r²SCAN predicts that a (010) slab of Cu₂MnSiSe₄ (space group Pmn2₁, orthorhombic) (2 Se termination above 2 Cu) has a mean of the two principal surface stresses (tension positive) of 0.3 N/m. r²SCAN gives a (101̄1) slab of Tl₆TeO₆ (space group R3̄, rhombohedral) (Tl termination above TlO) a mean of the two principal surface stresses (tension positive) of 0.4 N/m. r²SCAN gives a (0001) slab of Ti₂CN (space group R3̄m, rhombohedral) (half a layer of N termination above Ti) a mean of the two principal surface stresses (tension positive) of -1.9 N/m. r²SCAN gives the (001) surface of MnZr2Se4 (space group C2/m) (ending in Se over Zr) a mean of the two principal surface stresses (tension positive) of 0.4 N/m. r²SCAN gives the (0001) surface of Fe2Co3Ge (space group P-3m1) (ending in half a plane of Ge over Co) a mean of the two principal surface stresses (tension positive) of 2.1 N/m. r²SCAN predicts that a (001) slab of ZrVSi (space group P4/nmm, tetragonal) (Zr termination above Si) has a mean of the two principal surface stresses (tension positive) of -0.4 N/m. r²SCAN+rVV10 gives a (011̄2) slab of gray As (As termination above As) a mean of the two principal surface stresses (tension positive) of -0.3 N/m. r²SCAN gives a (310) slab of Ti₈GaC₄ (space group I4/m, tetragonal) (Ti termination above Ti) a mean of the two principal surface stresses (tension positive) of 2.1 N/m. r²SCAN gives a (001) slab of ScPt₂Si (space group Cmcm, orthorhombic) (half a layer of ScSi termination above Pt) a mean of the two principal surface stresses (tension positive) of 1.3 N/m. r²SCAN predicts that a (100) slab of BaAl₂Si₂ (space group Cmcm, orthorhombic) (BaAl₂Si₂ termination above BaAl₂Si₂) has a mean of the two principal surface stresses (tension positive) of 0.7 N/m. r²SCAN+rVV10 predicts that a (112̄0) slab of MgHg₄S₅ (space group P3m1, trigonal) (MgHg₄S₅ termination above MgHg₄S₅) has a mean of the two principal surface stresses (tension positive) of 0.3 N/m. r²SCAN predicts that a (001) slab of YbSb₂S₄ (space group Pnma, orthorhombic) (Sb termination above S and S) has a mean of the two principal surface stresses (tension positive) of 0.4 N/m.